MnCo3Ga2 (110) in #65, terminated by half a layer of Co, with Ga, Co and Mn beneath; r2SCAN meta-GGA; on-site magnetic moment μ of the outermost Co atoms 2.07 Bohr magnetons